Simulation summary

Cu₂O₄Sb₂Se₂Zr (space group I4/mmm, No. 139) was studied in r2SCAN, where its absolute value of eQV_zz/h at the zirconium nucleus equals 3.97 MHz, its highest Zr NQR frequency equals 1.19 MHz, its electric field gradient V_zz at Sb equals -7.49 ×10²¹ V/m², its EFG asymmetry parameter η at the Sb site equals 0.00, its absolute value of eQV_zz/h at the antimony nucleus equals 98.3 MHz and its highest Sb NQR frequency equals 29.5 MHz.

F₄H₂O₂Zn₃ (space group Pnnm, No. 58) was studied in r2SCAN, where its absolute value of eQV_zz/h at the hydrogen nucleus equals 0.287 MHz, its highest H NQR frequency equals 0.217 MHz, its electric field gradient V_zz at F equals -5.96 ×10²¹ V/m² and its EFG asymmetry parameter η at the F site equals 0.85.

MoNiP (space group Pnma) was studied in r2SCAN, where its absolute value of eQV_zz/h at the nickel nucleus equals 8.04 MHz, its highest Ni NQR frequency equals 4.23 MHz, its electric field gradient V_zz at P equals 1.58 ×10²¹ V/m² and its EFG asymmetry parameter η at the P site equals 0.74.

Al₁₂CaPd₆ (space group R-3m, No. 166) was studied in r2SCAN, where its absolute value of eQV_zz/h at the palladium nucleus equals 34.1 MHz and its highest Pd NQR frequency equals 9.37 MHz.

Within r²SCAN+U, CaMgNiF6 (space group P-31c) is found to have an absolute value of eQV_zz/h at the magnesium nucleus of 1.68 MHz, a highest Mg NQR frequency of 0.504 MHz, an electric field gradient V_zz at Ni of 0.21 ×10²¹ V/m², an EFG asymmetry parameter η at the Ni site of 0.00, an absolute value of eQV_zz/h at the nickel nucleus of 0.814 MHz and a highest Ni NQR frequency of 0.407 MHz.

CaGe₂LaPt (space group C2/m, No. 12) was studied in r2SCAN, where its absolute value of eQV_zz/h at the lanthanum nucleus equals 35.3 MHz and its highest La NQR frequency equals 7.47 MHz.

AlCa₂Mg (space group P4/mmm, No. 123) was studied in r2SCAN, where its absolute value of eQV_zz/h at the magnesium nucleus equals 4.13 MHz, its highest Mg NQR frequency equals 1.24 MHz, its electric field gradient V_zz at Al equals 1.46 ×10²¹ V/m², its EFG asymmetry parameter η at the Al site equals 0.00, its absolute value of eQV_zz/h at the aluminum nucleus equals 5.17 MHz and its highest Al NQR frequency equals 1.55 MHz.

Within r2SCAN, Ga₂Pd₆Sb (space group P-62m, No. 189) is found to have an absolute value of eQV_zz/h at the antimony nucleus of 142 MHz and a highest Sb NQR frequency of 42.5 MHz.

Within r2SCAN, Ca₂LiPd₃ (space group R-3m, No. 166) is found to have an absolute value of eQV_zz/h at the calcium nucleus of 0.459 MHz, a highest Ca NQR frequency of 0.098 MHz, an electric field gradient V_zz at Pd of 12.0 ×10²¹ V/m², an EFG asymmetry parameter η at the Pd site of 0.98, an absolute value of eQV_zz/h at the palladium nucleus of 192 MHz and a highest Pd NQR frequency of 51.0 MHz.

Cu₂NiPd₂ (space group C2/m, No. 12) was studied in r2SCAN, where its absolute value of eQV_zz/h at the palladium nucleus equals 43.9 MHz, its highest Pd NQR frequency equals 13.0 MHz, its electric field gradient V_zz at Cu equals 0.57 ×10²¹ V/m², its EFG asymmetry parameter η at the Cu site equals 0.63, its absolute value of eQV_zz/h at the copper nucleus equals 3.06 MHz and its highest Cu NQR frequency equals 1.63 MHz.

BiCu₂F₈ (space group I222, No. 23) was studied in r²SCAN+U, where its absolute value of eQV_zz/h at the copper nucleus equals 103 MHz and its highest Cu NQR frequency equals 51.7 MHz.

Within r2SCAN, NiRh₄Zn (space group C2/m, No. 12) is found to have an absolute value of eQV_zz/h at the zinc nucleus of 4.18 MHz and a highest Zn NQR frequency of 1.12 MHz.